[HSE] InGa2AlP4 in P3m1: cell volume = 173.6 Å³, number of formula units Z = 1
[PET-OMAD-S (machine-learned potential)] monoclinic MgHfZrIn in P2/m: cell volume (4 atoms) = 83.47 Å³
[r²SCAN] RbPbBiF6 in Cmcm: cell volume = 631.1 Å³, number of formula units Z = 4
[GGA-PBEsol] trigonal In4AlBAs6 in P3m1: cell volume (Z = 1) = 298.4 Å³
[GGA-PBE] Y3ZrIn4 in Im-3m: cell volume = 409.4 Å³, number of atoms in the cell = 16
[r²SCAN] InPS4 in I-4: cell volume (12 atoms) = 299.6 Å³
[r²SCAN] monoclinic Cs4BSe2I3 in C2/m: cell volume = 883.8 Å³, number of formula units Z = 2
[GGA-PBE] rhombohedral Sn3Ir2Te3 in R-3: cell volume (hexagonal axes, Z = 6) = 1282 Å³
[r²SCAN] AgSe2 in Pa-3: cell volume = 277.0 Å³, number of atoms in the cell = 12
[HSE] Pb15NiS32 in C2: cell volume (96 atoms) = 2270 Å³, volume per atom = 23.65 Å³
[HSE] tetragonal TaV3CN3 in P4mm: cell volume (8 atoms) = 73.23 Å³, volume per atom = 9.153 Å³
[PW91] rhombohedral Cs4PbCl6 in R-3c: cell volume (hexagonal axes) = 2630 Å³, number of formula units Z = 6
[r2SCAN+SOC] orthorhombic HfTiN2 in Pmma: cell volume (8 atoms) = 85.14 Å³, volume per atom = 10.64 Å³
[vdW-DF3-opt2] orthorhombic In2GaAs3 in Imm2: cell volume = 320.9 Å³, number of formula units Z = 2
[r²SCAN] trigonal Li3YBi2 in P-3m1: cell volume (6 atoms) = 135.4 Å³
[PET-OMAD-S+D3(BJ) (machine-learned potential)] In4ZrTe4 in P-1: cell volume (Z = 1) = 249.5 Å³